Computed values

With DFT-r2SCAN, we obtain for LaPtSiN (P4/nmm) an electric field gradient V_zz at La of -11.1 ×10²¹ V/m², a La-site field-gradient asymmetry parameter of 0.00, a La NQCC (absolute value) of 55.3 MHz, a highest zero-field quadrupole resonance frequency of the La nuclei of 11.9 MHz, an electric field gradient V_zz at Si of -2.78 ×10²¹ V/m² and a Si-site field-gradient asymmetry parameter of 0.00.
With r2SCAN+rVV10, we obtain for C12H24CuN10O8 (P-1) an elastic constant C45 of 0.6 GPa, an elastic constant C46 of 0.3 GPa and an elastic constant C56 of 0.2 GPa.
With DFT-r2SCAN, we obtain for Ag3(PF6)Cl2 (C2/m) a bulk modulus divided by modulus of rigidity of 3.47, a longitudinal sound velocity of 2.54 km/s, a sound velocity v_T (shear mode) of 1.16 km/s, a mean acoustic wave velocity of 1.31 km/s, a Debye temperature (Θ_D) of 153 K and a minimum lattice thermal conductivity of 0.42 W/m-K.
Calculations on thallium tungsten oxide (Tl2W2O7) (P2_1/c) with DFT-r2SCAN yield an electric field gradient V_zz at Tl of 8.70 ×10²¹ V/m², a Tl-site field-gradient asymmetry parameter of 0.62, an electric field gradient V_zz at W of -17.6 ×10²¹ V/m² and a W-site field-gradient asymmetry parameter of 0.94.
Calculations on Cu2CdSiTeSe3 (Cm) with DD-r2SCANH with spin-orbit coupling yield a theoretical VBM–CBM gap of 1.3 eV.
Calculations on the Ni-Zn-Al compound Ni3ZnAl2 (P4/mmm) with MACE-MPA-0 (machine-learned potential) yield an elastic stiffness coefficient c44 of 110.2 GPa and a ν_VRH of 0.337.
Calculations on lanthanum iridium silver germanide (La2IrAgGe4) (Amm2) with DFT-r2SCAN yield an unscreened Drude plasma energy of 3.44 eV, a lowest bare plasma energy over all polarisations of 2.19 eV, a position of the lowest plasmon resonance of 13.39 eV, an α_s (opaque sample) of 46 %, a visible light transmittance of a 10 nm film of 29 % and a bandwidth of hyperbolic dispersion of 0.00 eV.
With DFT-r2SCAN, we obtain for scandium nickel arsenide (ScNiAs) (P6_3mc) an average QTAIM atomic volume of Sc of 10.5 Å3, an average QTAIM atomic volume of Ni of 14.3 Å3 and an average QTAIM atomic volume of As of 21.4 Å3.
Calculations on the Ba-Ag-In compound Ba2Ag6In (P-3m1) with DFT-r2SCAN yield an electric field gradient V_zz at Ba of -1.97 ×10²¹ V/m², a Ba-site field-gradient asymmetry parameter of 0.00, a Ba NQCC (absolute value) of 11.2 MHz, a highest zero-field quadrupole resonance frequency of the Ba nuclei of 5.62 MHz, an electric field gradient V_zz at Ag of -4.95 ×10²¹ V/m² and an Ag-site field-gradient asymmetry parameter of 0.87.
Calculations on the Ti-Al-Bi compound Ti6AlBi (Amm2) with DFT-r2SCAN yield an E_form of -0.2 eV atom⁻¹.
With DFT-r2SCAN, we obtain for the (01-12) surface of CaSc3(BO3)4 (R32) (terminated by O over ScBO (out of CaScB2O2), O and O) an E_vac − E_F of 6.0 eV.
With DFT-r2SCAN, we obtain for the Nb-Cu-Ga compound Nb2CuGa3 (P6_3/mmc) an electric field gradient V_zz at Nb of -4.63 ×10²¹ V/m², a Nb-site field-gradient asymmetry parameter of 0.00, a Nb NQCC (absolute value) of 35.9 MHz, a highest zero-field quadrupole resonance frequency of the Nb nuclei of 5.98 MHz, an electric field gradient V_zz at Cu of 2.14 ×10²¹ V/m² and a Cu-site field-gradient asymmetry parameter of 0.00.
With DFT-r2SCAN, we obtain for the Tb-Ni-Al compound TbNiAl (P-62m) an electronic density of states at the Fermi level N(E_F) of 0.73 per eV per atom.
Calculations on the (100) surface of sodium silver chloride (NaAg2Cl3) (I4/mmm) (film 3.9 angstroms in thickness) with HISS yield a theoretical minimum direct band gap of 4.362 eV.
With r2SCAN+rVV10, we obtain for B2TeF6 (P2_1) a shear modulus of 3 GPa and a Young modulus of 9 GPa.
With r2SCAN+rVV10, we obtain for the (110) surface of barium arsenide (BaAs3) (C2/m) (terminated by As over Ba) a vertical relaxation of surface arsenic (negative towards the centre of the slab) of -0.12 angstrom.
With DFT-r2SCAN, we obtain for Tb(OH)2Cl (P2_1/m) an avg. Bader charge (Tb) of 2.25 e, an avg. Bader charge (O) of -1.33 e, an avg. Bader charge (H) of 0.59 e and an avg. Bader charge (Cl) of -0.77 e.
Calculations on amorphous (In2O3)0.739(MgO)0.261 with r2SCAN+rVV10 (remark: a learned potential made the glass) yield a Cahill minimum lattice thermal conductivity at 300 K of 0.90 W/m-K, a κ_min (Cahill-Pohl, high-T limit) of 1.0 W/m-K, a longitudinal acoustic velocity of 4.98 km/s and a v_T of 2.55 km/s.
Calculations on LuSb2O4Cl (P4/mmm) with MACE-MPA-0 (machine-learned potential) yield an elastic stiffness coefficient c44 of 28.32 GPa, a ν_VRH of 0.268, a polycrystalline P-wave velocity of 4.552 km/s, a transverse wave speed c_T in a polycrystalline solid of 2.562 km/s and an elastic-constant Debye temperature T_D of 342.4 K.
Calculations on CsMg2Hg2As3 (Pmmm) with PET-MAD-S 1.6 (machine-learned potential) yield an average volume per atom of 27 Å³ per atom.
With DFT-HSE06, we obtain for calcium copper oxide (CaCuO2) (Cmmm) a clamped-ion dielectric permittivity ε(∞) of 5.50, a refractive index of 2.35, a double refraction of 0.514, a R (below E_g) of 0.162 and a high-frequency polarizability α_∞ of 6.88 Å³ per formula unit.
With r2SCAN with spin–orbit coupling, we obtain for p-type carriers in Ti2GeO6 (Ibam) (remark: The holes are so heavy that they may hop rather than move in bands, which the calculation assumes) a Seebeck coefficient α for a doping density of 1e+18/cm³ at 600 K of 820 μV/K, a Seebeck coefficient α for a doping density of 1e+19/cm³ at 600 K of 621 μV/K, a Seebeck coefficient α for a doping density of 1e+20/cm³ at 600 K of 423 μV/K and a Seebeck coefficient α for a doping density of 1e+21/cm³ at 600 K of 226 μV/K.
Calculations on the (11-20) surface of barium titanium fluoride (BaTiF6) (R-3m) (film 7.4 angstroms in thickness) with HISS+SOC yield a surface ionization energy of 11.8 eV.
With HSE12s, we obtain for scandium indium carbide (ScIn3C3) (P6_3/mmc) a theoretical VBM–CBM gap of 1.2 eV.